compound	space group	functional	volume of the unit cell [Å³]	number of atoms in the cell
monoclinic TaRh₂	C2/m, No. 12	vdW-DF2	99.56	6